First-principles data

With DFT (PBEsol), we obtain for MgHgSi2S6 (space group R3) a conventional cell volume (hexagonal axes, 30 atoms) of 554.5 Å³. Calculations on NaGa$_{4}$ (space group No. 139) with r2SCAN meta-GGA yield a cell volume V of 197.7 Å³ and a number of atoms in the cell of 10. Calculations on PbSnBeSe3 (space group I4mm) with HSEsol yield a volume of the unit cell of 292.5 Å³ and a number of formula units Z of 2. With r2SCAN+D3, we obtain for Heusler Cu$_{2}$MnIn a unit cell volume of 230.2 Å³ and a number of formula units Z of 4. With r2SCAN+U, we obtain for Sr$_{8}$ScAl$_{3}$Ru$_{4}$O$_{24}$ (space group No. 221) a unit cell volume of 470.4 Å³ and a number of formula units Z of 1. With PBE+U, we obtain for Cu$_{3}$V$_{2}$CoO$_{6}$ (space group No. 5) a conventional cell volume of 281.8 Å³ and a number of formula units Z of 2. With DFT (PBEsol), we obtain for AsGa3N4 (space group P3m1) a unit-cell volume (Z = 1) of 99.09 Å³ and a volume per atom of 12.39 Å³. With PET-OMAD-S (machine-learned potential), we obtain for ScInN$_{2}$ (space group No. 12) a unit cell volume of 285.3 Å³, a number of formula units Z of 6 and a volume per atom of 11.89 Å³. With r2SCAN meta-GGA, we obtain for CuInSnSe$_{4}$ (space group No. 74) a unit cell volume of 678.2 Å³ and a number of atoms in the cell of 28. Calculations on BaCaFe$_{2}$O$_{5}$ (space group No. 123) with r2SCAN+U yield a unit-cell volume of 114.7 Å³, a number of atoms in the cell of 9 and a volume per atom of 12.74 Å³. Calculations on TaTiSi$_{4}$ (space group No. 22) with r2SCAN meta-GGA yield a cell volume of 340.9 Å³ and a number of atoms in the cell of 24. With r2SCAN+rVV10, we obtain for SnO·2H$_{2}$O (space group No. 36) a cell volume (32 atoms) of 349.4 Å³. With r2SCAN+rVV10, we obtain for BaIBr (space group No. 62) a conventional cell volume of 442.7 Å³ and a number of atoms in the cell of 12. Calculations on In$_{3}$PSb$_{2}$ (space group No. 139) with DFT (PBE) yield a conventional cell volume of 319.1 Å³ and a number of atoms in the cell of 12. With DFT (PBEsol), we obtain for Sr$_{2}$HfSnSe$_{6}$ (space group No. 99) a unit cell volume of 286.2 Å³ and a number of atoms in the cell of 10. With PET-OMAD-S (machine-learned potential), we obtain for LiScAs$_{2}$O$_{7}$ (space group No. 5) a volume of the unit cell (Z = 2) of 278.1 Å³ and a volume per atom of 12.64 Å³. Calculations on A15 W$_{3}$Si with r2SCAN meta-GGA yield a conventional cell volume (Z = 2) of 118.6 Å³ and a volume per atom of 14.82 Å³. With r2SCAN meta-GGA, we obtain for Ca$_{3}$ZnON$_{2}$ (space group No. 123) a conventional cell volume of 106.9 Å³ and a number of formula units Z of 1. Calculations on Ba$_{7}$Sr (space group No. 225) with r2SCAN meta-GGA yield a unit cell volume (32 atoms) of 2108 Å³. Calculations on TaTiAl$_{8}$ (space group No. 10) with DFT (PBE) yield a unit cell volume of 168.4 Å³ and a number of formula units Z of 1. With r2SCAN meta-GGA, we obtain for ThGe$_{2}$ (space group No. 65) a unit cell volume of 282.0 Å³ and a number of formula units Z of 4. With DFT (PBEsol), we obtain for Cs2KCrF6 (space group Fm-3m) a unit-cell volume of 715.0 Å³, a number of atoms in the cell of 40 and a volume per atom of 17.87 Å³. With r2SCAN meta-GGA, we obtain for K$_{2}$S$_{2}$O$_{5}$ (space group No. 11) a conventional cell volume (Z = 2) of 316.0 Å³ and a volume per atom of 17.56 Å³. Calculations on LaAlN$_{2}$ (space group No. 122) with r2SCAN meta-GGA yield a volume of the conventional unit cell (16 atoms) of 225.6 Å³. With HSEsol, we obtain for CdI2-type CoBr$_{2}$ a volume of the conventional unit cell of 76.47 Å³ and a number of formula units Z of 1. Calculations on HfI$_{2}$Cl$_{2}$ (space group No. 13) with HSE06+D3 yield a unit-cell volume of 330.6 Å³ and a number of atoms in the cell of 10. Calculations on Cd₄SSeTe₂ (space group Pm, monoclinic) with DFT (PBEsol) yield a unit cell volume of 483.0 Å³ and a number of formula units Z of 2. Calculations on IrAl2 (space group Fm-3m) with r2SCAN meta-GGA yield a unit-cell volume (Z = 4) of 200.3 Å³. With r2SCAN meta-GGA, we obtain for In5AlP4Sb2 (space group Pm) a volume of the conventional unit cell of 333.2 Å³ and a number of formula units Z of 1. With r2SCAN meta-GGA, we obtain for TaW2MoAs4 (space group Amm2) a unit cell volume of 263.1 Å³ and a number of atoms in the cell of 16. Calculations on BeGeN$_{2}$ (space group No. 122) with PET-OMAD-S (machine-learned potential) yield a conventional cell volume (Z = 4) of 147.0 Å³. Calculations on hexagonal WO$_{3}$ (space group No. 191) with AM05 yield a unit cell volume (12 atoms) of 181.0 Å³.